| Compound | Space group | Functional | Result |
|---|---|---|---|
| YIr2Ga2 | No. 129 | r2SCAN | unit-cell volume (Z = 2) 179.4 Å³; volume per atom 17.94 Å³ |
| B1 indium phosphide | - | vdW-DF-C09 | unit cell volume (8 atoms) 166.9 Å³ |
| TaInS2 | No. 194 | PET-MAD-S 1.6 (machine-learned potential) | unit cell volume 167.2 Å³; number of atoms in the cell 8 |
| La5AgGa4 | No. 123 | r2SCAN | unit cell volume 270.0 Å³; number of formula units Z 1; volume per atom 27.00 Å³ |
| ZrSi7C8 | No. 156 | GFN1-xTB (tight binding) | unit cell volume 191.5 Å³; number of formula units Z 1; volume per atom 11.97 Å³ |
| Pd3Cu | No. 139 | r2SCAN | unit cell volume (8 atoms) 113.3 Å³ |
| Nb2VMo | No. 225 | PBEsol | volume of the unit cell (Z = 4) 253.0 Å³ |
| Al2SbAs | No. 187 | r2SCAN | cell volume V 248.7 Å³; number of atoms in the cell 12; volume per atom 20.72 Å³ |
| DyBr3 | R-3 | PBE | unit cell volume (hexagonal axes) 995.0 Å³; number of formula units Z 6; volume per atom 41.46 Å³ |
| bismuth phosphate | No. 63 | PBEsol | cell volume 319.2 Å³; number of formula units Z 4 |
| Nd6Mg3GeSe14 | P3 | r2SCAN | unit cell volume (24 atoms) 615.6 Å³ |
| AgGeP | No. 160 | LDA | unit cell volume (hexagonal axes) 163.4 Å³; number of formula units Z 3 |
| PbYCuS3 | No. 63 | HSE06 | unit cell volume 521.3 Å³; number of formula units Z 4 |
| V12CuAl3 | No. 47 | r2SCAN | volume of the unit cell 218.2 Å³; number of formula units Z 1 |
| Zr3TiCo4Ge4 | No. 8 | r2SCAN+rVV10 | unit cell volume (24 atoms) 362.6 Å³ |
| zirconium silicate | No. 51 | SevenNet-0 (machine-learned potential) | unit cell volume (12 atoms) 284.9 Å³ |
| SnGe3STeSe2 | No. 39 | PET-MAD-S 1.6 (machine-learned potential) | volume of the conventional unit cell (32 atoms) 806.1 Å³ |
| In2GaBSb4 | No. 25 | PET-OMAD-S (machine-learned potential) | cell volume V (8 atoms) 225.8 Å³ |
| Sc3Pd2Ni | P4/mmm | r2SCAN | cell volume V 102.7 Å³; number of formula units Z 1; volume per atom 17.11 Å³ |
| HfTa4Nb5 | No. 123 | PBEsol | cell volume V (Z = 1) 179.5 Å³ |
| La3Th2Ti2N8 | No. 107 | r2SCAN | cell volume 463.5 Å³; number of atoms in the cell 30; volume per atom 15.45 Å³ |
| potassium azide | No. 12 | r2SCAN | unit-cell volume 162.2 Å³; number of atoms in the cell 8 |
| Rb2TeBr4I2 | I4/m | r2SCAN+rVV10 | conventional cell volume (18 atoms) 665.6 Å³ |
| CaGa2Br8 | No. 12 | r2SCAN+rVV10 | cell volume V 722.3 Å³; number of formula units Z 2; volume per atom 32.83 Å³ |